Calculated properties

- MgAg14Au [Amm2, no. 38]: r2SCAN bulk resistivity times mean free path along the axis where the product is largest 13.3 ×10⁻¹⁶ Ω m²
- Ta4WC5 [R-3m, no. 166]: r2SCAN avg. Im ε_inter for λ from 800 to 2500 nm 41